Calculated properties

crystal & symmetry & case & method & remark & result \\
\hline
tetragonal ZnGa$_2$Se$_4$ (zinc gallium selenide) & P-42m & missing gallium atom, in the growth that favours it most & r2SCAN with HSE06 band edges & further charges may be stable & formation energy with Fermi level at valence band top (charge +1) 0.83 eV; formation energy with Fermi level at valence band top (charge 0) 1.78 eV; formation energy with Fermi level at valence band top (charge -1) 2.87 eV; formation energy with Fermi level at valence band top (charge -2) 4.33 eV; formation energy with Fermi level at valence band top (charge -3) 6.27 eV \\
Ca2VO4Cl & Pbcm & Ca vacancy, site 4d at 0.36 0.53 0.25, in the growth that favours it most & r2SCAN with HSE06 band edges & - & formation energy with Fermi level at valence band top (charge +2) 2.66 eV; formation energy with Fermi level at valence band top (charge -1) 4.89 eV; formation energy with Fermi level at valence band top (charge -2) 6.85 eV \\